DFT results

Compound & Symmetry & Theory & Remark & Result \\
\hline
FeScF6 & R-3 & r2SCAN & doubtful: two programs disagree under PBEsol & volume of the unit cell (hexagonal axes) 335.7 Å³; number of atoms in the cell 24 \\
CdAlPSe & R3m & LDA & - & volume of the unit cell (hexagonal axes) 278.3 Å³; number of formula units Z 3 \\